Computed values

WC predicts that tetragonal AlFe$_{3}$Si$_{2}$ (P4/mmm) has a DOS within ~0.4 eV of E$_{F}$ of 0.634 states/eV per atom. r2SCAN meta-GGA predicts that NaIrGe2As (I4mm) has an atomic volume of 19.5 Å³ per atom.